{"compound": "LaPdAl4Ge2", "space_group": "R-3m", "method": "r2SCAN", "La 5d PDOS at E_F (states/eV/La atom)": 0.28, "La 4f PDOS at E_F (states/eV/La atom)": 0.054, "Pd 4d PDOS at E_F (states/eV/Pd atom)": 0.072, "Al 3p PDOS at E_F (states/eV/Al atom)": 0.16, "Ge 4s PDOS at E_F (states/eV/Ge atom)": 0.006, "Ge 4p PDOS at E_F (states/eV/Ge atom)": 0.15}
{"compound": "TiVGe", "space_group": "I4/mmm", "system": "under uniaxial strain of +0.5% in the [100] direction", "method": "MACE-MPA-0 (machine-learned potential)", "elastic strain energy [meV atom⁻¹]": 0.131, "uniaxial normal stress (compression negative) [GPa]": 0.565}
{"compound": "Sr4Fe2WMoO12", "space_group": "P-1", "method": "r2SCAN+U", "Fe 3d orbital occupancy per atom": 5.7, "VBM-referenced center of mass of the occupied Fe 3d partial DOS [eV]": -6.92, "W 5d orbital occupancy per atom": 3.0, "VBM-referenced center of mass of the occupied W 5d partial DOS [eV]": -6.41, "Mo 4d orbital occupancy per atom": 3.7, "VBM-referenced center of mass of the occupied Mo 4d partial DOS [eV]": -4.47}
{"compound": "CaIrO3-type MgGeO3", "method": "r2SCAN", "elastic modulus c11 [GPa]": 509, "elastic modulus c12 [GPa]": 48.6, "elastic modulus c13 [GPa]": 66.3, "elastic modulus c22 [GPa]": 360, "elastic modulus c23 [GPa]": 103, "elastic modulus c33 [GPa]": 407}
{"compound": "Zr4O5N2", "space_group": "Fmm2", "method": "HSE06", "calculated smallest direct band-gap energy E_g,dir [eV]": 4.18}
{"compound": "hercynite (FeAl2O4)", "method": "r2SCAN", "elastic stiffness constant C33 [GPa]": 277, "elastic stiffness constant C44 [GPa]": 116, "elastic stiffness constant C66 [GPa]": 116, "measured": "C44 133.5 GPa (hercynite, spinel, single crystal, 298 K)"}
{"compound": "MgZrRhAl", "space_group": "F-43m", "method": "r2SCAN", "Zr 4d orbital occupancy per atom": 3.4, "VBM-referenced center of mass of the occupied Zr 4d partial DOS [eV]": -1.82, "Rh 4d orbital occupancy per atom": 8.3, "VBM-referenced center of mass of the occupied Rh 4d partial DOS [eV]": -2.49, "Al 3p orbital occupancy per atom": 2.8, "VBM-referenced center of mass of the occupied Al 3p partial DOS [eV]": -2.41}
{"compound": "Nb2W4Si5", "space_group": "Ibam", "method": "r2SCAN", "interband ε_2 averaged over 800–2500 nm": 47}